Computed values

Ta3Mn2Ni (Cmmm) was studied in DFT (PBEsol), where its volume of the unit cell equals 167.2 Å³, its number of formula units Z equals 2 and its volume per atom equals 13.94 Å³. Within DFT (r2SCAN), Co4InAs3 (Imm2) is found to have a unit cell volume of 224.3 Å³, a number of atoms in the cell of 16 and a volume per atom of 14.02 Å³. Within AM05, spinel CdCr2S4 (Fd-3m) is found to have a conventional cell volume of 1051 Å³, a number of formula units Z of 8 and a volume per atom of 18.76 Å³. Ba3CoTa2O9 (P-3m1) was studied in r²SCAN+U, where its unit cell volume equals 206.1 Å³, its number of formula units Z equals 1 and its volume per atom equals 13.74 Å³. Within DFT (PBEsol), B33 HfNi (Cmcm, no. 63) is found to have a volume of the unit cell of 125.0 Å³, a number of formula units Z of 4 and a volume per atom of 15.63 Å³. CaNi4S4O4 (C2/m, no. 12) was studied in DFT (PBEsol), where its volume of the conventional unit cell equals 342.7 Å³, its number of atoms in the cell equals 26 and its volume per atom equals 13.18 Å³. Within r²SCAN+rVV10, C8H6O4S2W (P-1) is found to have a unit cell volume of 546.0 Å³, a number of formula units Z of 2 and a volume per atom of 13.00 Å³. Within DFT (r2SCAN), Gd2(CN2)NI (Cmmm, no. 65) is found to have a unit cell volume (28 atoms) of 490.3 Å³.